| Compound | Space group | System | Theory | Result |
|---|---|---|---|---|
| Ca₂AlVO₆ | P2₁/c | - | r²SCAN | electron density of states mass 4.0 m_e; effective density of conduction states at 300 K 2e+20 per cm³; distance to the next conduction band 0.00 eV; hole mass 2.8 m_e; hole density of states mass 9.7 m_e; effective density of valence states at 300 K 7.6e+20 per cm³ |
| AgPtAuF₆ | P3̄1c | - | r²SCAN | electrons per atom (filled shells, F 2p) 5.6; band centre from the valence band top (filled shells, F 2p) -4.82 eV |
| DySbTe₂Se | R3m | - | r2SCAN+rVV10 | shear modulus 25 GPa; Young's modulus 61 GPa |
| Co2Al2Si | P-3m1 | +2% uniaxial strain along [0001], other dimensions held | HISS | density of states within about 0.2 eV of the Fermi level 0.386 states/eV per atom; energy relative to the unstrained cell 4.436 meV/atom; uniaxial stress, positive in tension 5.879 GPa |